Computed values

wurtzite GaN (P63mc), Be on Ga's site next to Fe on Ga's site
functional: r²SCAN
(+/0) level relative to the valence band maximum: 0.11 eV
acceptor ionization energy (0/-): 0.48 eV
(-/2-) level relative to the valence band maximum: 2.92 eV

monoclinic TbTaO4 (C2/c), W incorporated on the Ta sublattice
functional: DD-RSH-CAM
remark: 4f levels left out
(+/0) level relative to the valence band maximum: 4.25 eV
donor ionization energy (+/0): 2.72 eV
acceptor ionization energy (0/-): 5.05 eV
(0/-) level's depth below the conduction band minimum: 1.92 eV
(-/3-) level relative to the valence band maximum: 6.45 eV
(-/3-) level's depth below the conduction band minimum: 0.52 eV